With r²SCAN+rVV10, we obtain for amorphous arsenic-tellurium-selenium (39 at.% As, 33 at.% Te and 28 at.% Se) (remark: a learned potential made the glass) a vibrational entropy at 300 K of 5.39 k_B per atom and a zero-point energy of 22.9 meV/atom.

Calculations on Mg2CuGe [P21/m] with DFT-r2SCAN yield an energy above hull of 139 meV/atom, a cohesive energy of 2.94 eV/atom, a states at Fermi level of 0.28 per eV per atom, an unenhanced Sommerfeld coefficient of 2.64 mJ/(mol K²) and a density of 4.45 g/cm³.

With PBEsol+DMFT, we obtain for Ta4Rh [I4/m] an electronic heat capacity coefficient γ of 8.530 mJ/(mol K²).

With PBEsol+DMFT, we obtain for Ti2Ni [I4/mmm] an electronic heat capacity coefficient γ of 6.372 mJ/(mol K²).

Calculations on a sheet of Ni2SnTe2 [P63/mmc] (3 layers) with PBEsol+DMFT yield an electronic heat capacity coefficient γ of 8.025 mJ/(mol K²).

With DFT-r2SCAN, we obtain for V3Co3Pt2 [Pmmm] an energy above hull of 88 meV/atom, a cohesive energy of 5.23 eV/atom, a states at Fermi level of 0.76 per eV per atom, an unenhanced Sommerfeld coefficient of 14.40 mJ/(mol K²), a density of 11.66 g/cm³ and a formation energy with spin-orbit coupling of -0.292 eV/atom.

With PBEsol+DMFT, we obtain for a sheet of TiF [R-3m] (1 layer) an electronic heat capacity coefficient γ of 1.822 mJ/(mol K²).

Calculations on Y2Co4Si3P [P4mm] (+2% uniaxial strain parallel to [110]) with PBEsol+DMFT yield an electronic heat capacity coefficient γ of 29.32 mJ/(mol K²).

Calculations on SrGeSe2 [C2/c] with r²SCAN+rVV10 yield an isochoric heat capacity (50 K) of 46.0 J/(mol K), an isochoric heat capacity (100 K) of 77.2 J/(mol K), an isochoric heat capacity (200 K) of 93.2 J/(mol K), an isochoric heat capacity (298 K) of 96.8 J/(mol K), an isochoric heat capacity (600 K) of 98.8 J/(mol K) and an isochoric heat capacity (1000 K) of 99.6 J/(mol K).

Calculations on ordered Fe2Al0.5Ga0.5B2 [C2/m] with PBEsol+DMFT yield an electronic heat capacity coefficient γ of 28.295 mJ/(mol K²).

With r²SCAN+rVV10, we obtain for ScSiSe3 [R-3] a vibrational entropy (50 K) of 17.0 J/(mol K), a vibrational entropy (100 K) of 54.0 J/(mol K), a vibrational entropy (200 K) of 115.5 J/(mol K), a vibrational entropy (298 K) of 158.5 J/(mol K), a vibrational entropy (600 K) of 241.0 J/(mol K) and a vibrational entropy (1000 K) of 304.0 J/(mol K).

Calculations on Cu2Ag7 [C2/m] with DFT-r2SCAN yield an energy above hull of 52 meV/atom, a cohesive energy of 3.05 eV/atom, a states at Fermi level of 0.26 per eV per atom, an unenhanced Sommerfeld coefficient of 5.58 mJ/(mol K²) and a density of 10.17 g/cm³.